DFT results

r2SCAN+rVV10 predicts that EuBr2 in P-3m1 has a net spin moment of 2.33 Bohr magnetons per atom. r2SCAN+rVV10 predicts that C8H8Cd2N16 in P21/c has an E above hull of 162 meV atom⁻¹, a cohesive energy E<sub>c</sub> of 4.69 eV per atom and a density of 2.47 g/cc. r2SCAN predicts that Dy2Pt2O7 in Imma (remark: 4f moments left out) has a net spin moment of 0.00 Bohr magnetons per atom. r2SCAN predicts that rhombohedral zirconium niobium carbide ZrNbC<sub>2</sub> in R-3m has a ⟨q<sub>Bader</sub>⟩(Zr) of 1.96 e, a ⟨q<sub>Bader</sub>⟩(Nb) of 1.88 e and a ⟨q<sub>Bader</sub>⟩(C) of -1.92 e. r2SCAN predicts that hexagonal scandium hafnium boride Sc<sub>2</sub>HfB<sub>6</sub> in P6/mmm has a volume per atom of 10.0 Å³ per atom. vdW-DF-cx gives trigonal tellurium disulfide in P-3m1 a density of 4.45 g/cc. LDA+U gives P substituting for Se (site 3 of 4) in a sheet of VPtSe4 (12.5% P) an IP of 5.23 eV. r2SCAN predicts that CsZn4BiAs2 in P4/mmm (remark: without LO-TO splitting) has a maximum zone-center phonon frequency (no LO-TO splitting) of 215 cm^-1. HSE06 predicts that the Si<sub>P</sub> defect in zinc-blende aluminum phosphide in F-43m has a photoluminescence linewidth at 300 K for recombination of a conduction-band electron with the defect in charge state 0 of 0.38 eV. r2SCAN predicts that tetragonal Ca<sub>2</sub>SrSbN in P4/mmm has an optical permittivity ε<sub>opt</sub> of 8.69, an ε<sub>0</sub> − ε<sub>∞</sub> of 18.7, a refractive index (RI) of 2.95, a refractive index anisotropy (Δn) of 0.124, a below-gap reflectance of 0.243 and an electronic polarizability volume of 21.1 Å³ per formula unit. r2SCAN predicts that tetragonal Zr-In compound ZrIn<sub>3</sub> in I4/mmm ((001) plane strained biaxially by +1.2%) (remark: without LO-TO splitting) has a maximum zone-center phonon frequency (no LO-TO splitting) of 174 cm^-1. HSE06 with spin–orbit coupling gives hole carriers in monoclinic aluminum tantalum sulfide AlTaS<sub>4</sub> in P2/m a thermoelectric power (TEP) at 600 K with doping of 1e+18 per cubic centimetre of 426 μV K⁻¹, a thermoelectric power (TEP) at 600 K with doping of 1e+19 per cubic centimetre of 416 μV K⁻¹, a thermoelectric power (TEP) at 600 K with doping of 1e+20 per cubic centimetre of 240 μV K⁻¹ and a thermoelectric power (TEP) at 600 K with doping of 1e+21 per cubic centimetre of 110 μV K⁻¹. r2SCAN gives Sr2GaSnS5 in Cmc21 a maximum ρλ over the transport axes of 74.5 ×10⁻¹⁶ Ω m². MACE-MPA-0+D3(BJ) (machine-learned potential) predicts that an isolated sheet of monoclinic lithium thallium chloride LiTlCl<sub>4</sub> in C2/m (1L) has a cleavage energy E<sub>cl</sub> of 0.19 J/m². r2SCAN predicts that MnPt6Zn in P4/mmm has an interband contribution to ε<sub>2</sub> at 0.5 eV of 55, an interband contribution to ε<sub>2</sub> at 0.75 eV of 58, an interband contribution to ε<sub>2</sub> at 1 eV of 45, an interband contribution to ε<sub>2</sub> at 1.25 eV of 36, an interband contribution to ε<sub>2</sub> at 1.5 eV of 30 and an interband contribution to ε<sub>2</sub> at 2 eV of 23. PBEsol predicts that orthorhombic zirconium diselenide in Pca2<sub>1</sub> (remark: doubtful) has a total (electronic + ionic) dielectric constant of 28.8. r2SCAN+rVV10 predicts that SrAl2Te4 in I422 (at 300 K) has a median heat-carrier speed in the least thermally conductive direction of 1.2 km s⁻¹ and a median lifetime of the phonons responsible for heat conduction along the hardest heat-flow direction of 11 ps. r2SCAN+rVV10 and r2SCAN gives monoclinic AsSeS in P2<sub>1</sub> a wavenumber of the most intense infrared band of 304 cm^-1, a highest infrared intensity among the vibrational modes of 118 km/mol, a ΣI_IR of 370 km/mol and a highest polar LO phonon frequency of 370 cm^-1. PBEsol gives orthorhombic Si<sub>2</sub>CGe in Pmc2<sub>1</sub> an average DOS within approximately ±0.2 eV of the Fermi level of 0.091 states/eV per atom. r2SCAN+rVV10 gives cubic cesium platinum iodide in Fm-3m a root-mean-square displacement of Cs along one axis at 0 K of 0.052 Å, a root-mean-square displacement of Pt along one axis at 0 K of 0.034 Å and a root-mean-square displacement of I along one axis at 0 K of 0.048 Å. HSE06 gives the Ge<sub>Ga</sub> defect in beta-gallium oxide a spin magnetic moment in the +1 charge state of 0 μ_B. r2SCAN+rVV10 gives HgIn2ThI6 in R3 a first-neighbor distance r(Th–I) of 3.06 Å, a first-neighbor distance r(Hg–In) of 3.34 Å and a first-neighbor distance r(In–I) of 3.34 Å. r2SCAN with spin–orbit coupling predicts that orthorhombic tungsten diphosphide in Cmc2<sub>1</sub> (remark: The undoped crystal's own electrons and holes change the coefficient by 10 μV/K or more up to 10²¹ per cm³ at 300 K, up to 10²¹ at 600 K and up to 10²¹ at 900 K, and the second set's often at heavier doping and lower temperature too. Those values hang on the overlap, and on giving electrons and holes the same relaxation time. r2SCAN can close a real gap. HSE06 gives these bands no gap) has a thermoelectric power of the undoped crystal parallel to the a axis at 300 K of 4 μV K⁻¹, a thermoelectric power of the undoped crystal parallel to the a axis at 600 K of 5 μV K⁻¹, a thermoelectric power of the undoped crystal parallel to the a axis at 900 K of 3 μV K⁻¹, an undoped b-axis Seebeck coefficient at 300 K of -11 μV K⁻¹, an undoped b-axis Seebeck coefficient at 600 K of -21 μV K⁻¹ and an undoped b-axis Seebeck coefficient at 900 K of -27 μV K⁻¹. r2SCAN gives Hf4InAl in P-6m2 a lowest zone-center optical phonon frequency (negative if imaginary) of 61.09 cm^-1. r2SCAN with spin–orbit coupling gives Nb2Ru2SbAs in Pm an energy separation of the spin-split valence bands of 0.00 meV, a linear-in-k valence-band spin-splitting parameter of 0.06 eV Å and a spin splitting of the conduction band of 0.00 meV. r2SCAN with HSE06 band edges gives the H<sub>i</sub> defect in aragonite calcium carbonate (optimal growth conditions for forming the defect) a formation energy (charge +1, Fermi level at VBM) of -1.37 eV and a formation energy (charge -1, Fermi level at VBM) of 5.90 eV. r2SCAN gives monoclinic titanium tin oxide TiSnO<sub>4</sub> in Cm a maximum TSM electromechanical coupling k² of 1.9 %, a highest e<sub>31</sub>,f under substrate clamping of 0.76 C/m2 and a largest energy harvesting figure of merit e<sub>31</sub>,f²/ε of 3.3 GPa. r2SCAN predicts that cubic La-Mg-Pd compound La<sub>2</sub>MgPd in Fm-3m has a formation enthalpy of -0.32 eV per atom. r2SCAN+U predicts that monoclinic niobium molybdenum oxide Nb<sub>2</sub>MoO<sub>6</sub> in P2/c has a frequency-pressure slope of the highest phonon mode of 3.6 cm-1/GPa, a mode Grüneisen parameter γ(ω<sub>max</sub>) of 0.88, a minimum phonon Gruneisen parameter with a low-frequency cutoff of 50 cm-1 of -0.13 and a bulk modulus (K) of 178 GPa. r2SCAN+rVV10 gives cubic zinc cobalt telluride Zn<sub>7</sub>CoTe<sub>8</sub> in F-43m a net spin moment of 0.00 Bohr magnetons per atom. PBEsol gives tetragonal GaCu<sub>2</sub>BSe<sub>4</sub> in I-4 a harmonic mean of the directional hole effective masses of 0.368 m₀, a Hill-averaged shear modulus G<sub>H</sub> of 38.75 GPa, an aggregate Young's modulus Y (VRH) of 100.6 GPa, a maximum zone-centre phonon frequency ω<sub>max</sub> of the modelled cell of 540.6 cm^-1, a CuGaSe<sub>2</sub>–CuBSe<sub>2</sub> mixing energy (I-42d endmembers as reference) of 10.19 meV atom⁻¹ and a ν (Hill average) of 0.298. r2SCAN gives La2NiRu2 in Immm a lanthanum 5d occupation number per atom of 2.2, a centre of gravity of the occupied La 5d states with respect to the Fermi energy of -2.23 eV, a lanthanum 4f occupation number per atom of 0.2, a centre of gravity of the occupied La 4f states with respect to the Fermi energy of -1.69 eV, a nickel 3d occupation number per atom of 8.8 and a centre of gravity of the occupied Ni 3d states with respect to the Fermi energy of -1.73 eV.